Calculated properties

Formula	Space group	Functional	Result
ScZr3Pd4	I4/mmm	r²SCAN	mean Bader basin volume (Sc) 10.4 Å³; mean Bader basin volume (Zr) 15.0 Å³; mean Bader basin volume (Pd) 23.0 Å³
BiInS	Pnma	r2SCAN+rVV10	mean Bader basin volume (Bi) 35.3 Å³; mean Bader basin volume (In) 21.9 Å³; mean Bader basin volume (S) 29.2 Å³
hexagonal SnMg$_{14}$Si	P$\bar{6}$m2	r²SCAN	mean Bader basin volume (Mg) 12.0 Å³; mean Bader basin volume (Sn) 53.9 Å³; mean Bader basin volume (Si) 47.4 Å³
orthorhombic AuPtY	Cmcm	r²SCAN	mean Bader basin volume (Y) 14.3 Å³; mean Bader basin volume (Pt) 24.2 Å³; mean Bader basin volume (Au) 23.8 Å³
tetragonal Pt$_{3}$Mo	I4/mmm	r²SCAN	mean Bader basin volume (Mo) 12.3 Å³; mean Bader basin volume (Pt) 16.1 Å³
triclinic Au$_{8}$Ag$_{2}$Cr	P$\bar{1}$	r²SCAN	mean Bader basin volume (Cr) 11.5 Å³; mean Bader basin volume (Ag) 15.4 Å³; mean Bader basin volume (Au) 18.5 Å³
tetragonal Al$_{2}$Pd$_{2}$Ce	P4/nmm	r²SCAN	mean Bader basin volume (Ce) 21.3 Å³; mean Bader basin volume (Pd) 27.9 Å³; mean Bader basin volume (Al) 9.6 Å³
cubic ZnRuNiNb	F$\bar{4}$3m	r²SCAN	mean Bader basin volume (Nb) 13.0 Å³; mean Bader basin volume (Ni) 13.1 Å³; mean Bader basin volume (Ru) 17.8 Å³; mean Bader basin volume (Zn) 11.7 Å³
monoclinic Tl$_{2}$SeS$_{4}$	C2/m	r2SCAN+rVV10	mean Bader basin volume (Tl) 28.6 Å³; mean Bader basin volume (Se) 22.7 Å³; mean Bader basin volume (S) 23.5 Å³
HfZr3In2C2	P3m1	r²SCAN	mean Bader basin volume (Hf) 14.4 Å³; mean Bader basin volume (Zr) 14.6 Å³; mean Bader basin volume (In) 28.9 Å³; mean Bader basin volume (C) 14.8 Å³
monoclinic NH$_{4}$Y(SO$_{4}$)$_{2}$·H$_{2}$O	P2$_{1}$/c	r²SCAN	mean Bader basin volume (N) 14.9 Å³; mean Bader basin volume (H) 2.4 Å³; mean Bader basin volume (Y) 12.1 Å³; mean Bader basin volume (S) 3.4 Å³; mean Bader basin volume (O) 15.5 Å³
monoclinic CeSrK$_{2}$Se$_{4}$	P2/m	r2SCAN+rVV10	mean Bader basin volume (K) 21.9 Å³; mean Bader basin volume (Sr) 19.3 Å³; mean Bader basin volume (Ce) 20.0 Å³; mean Bader basin volume (Se) 41.2 Å³